Computed values

At the PBEsol level, LiCaH3 (space group #221) shows a volume of the conventional unit cell of 45.66 Å³ and a number of formula units Z of 1. According to PET-OMat-S (machine-learned potential), Ta2Co3Al3 (space group #115) has a conventional cell volume of 111.1 Å³, a number of formula units Z of 1 and a volume per atom of 13.89 Å³. At the r2SCAN+U level, Ba3Pu2MoO9 (space group #7) shows a volume of the conventional unit cell of 475.8 Å³ and a number of atoms in the cell of 30. At the r2SCAN level, Ti2MnIr2ZnAl2 (space group #115) shows a unit cell volume (Z = 1) of 110.6 Å³. At the r2SCAN level, K4PtO4 (space group #87) shows a unit cell volume of 324.9 Å³ and a number of formula units Z of 2. According to PET-OMAD-S (machine-learned potential), AgGaTe2 (space group I-42d) has a unit cell volume (Z = 4) of 480.1 Å³. According to vdW-DF3-opt2, Zr2AsTe2 (space group R-3m) has a volume of the unit cell (hexagonal axes) of 383.4 Å³, a number of atoms in the cell of 15 and a volume per atom of 25.56 Å³. At the PBEsol level, Mn5Ga2Pb (space group #119) (remark: not the ground state) shows a unit-cell volume (Z = 2) of 220.1 Å³ and a volume per atom of 13.76 Å³. At the r2SCAN level, LuMg2SbO6 (space group #146) shows a unit cell volume (hexagonal axes, 30 atoms) of 344.7 Å³ and a volume per atom of 11.49 Å³. At the SevenNet-0 (machine-learned potential) level, Cu2TlS2 (space group I4/mmm) shows a unit cell volume (Z = 2) of 193.7 Å³ and a volume per atom of 19.37 Å³. At the r2SCAN level, ScWF6 (space group #225) shows a unit cell volume (32 atoms) of 535.2 Å³. According to r2SCAN, Sc2AsSb (space group #166) has a conventional cell volume (hexagonal axes) of 275.4 Å³, a number of formula units Z of 3 and a volume per atom of 22.95 Å³. At the LDA level, MgCd2 (space group #227) shows a unit-cell volume of 491.6 Å³ and a number of atoms in the cell of 24. According to r2SCAN+rVV10, ZrAu2AsP (space group #59) has a conventional cell volume (Z = 16) of 1415 Å³. According to r2SCAN, Ba2Zn4In3Ge (space group #115) has a cell volume (10 atoms) of 247.1 Å³ and a volume per atom of 24.71 Å³. According to r2SCAN, LaRu2Al10 (space group #63) has a unit cell volume of 859.6 Å³, a number of atoms in the cell of 52 and a volume per atom of 16.53 Å³.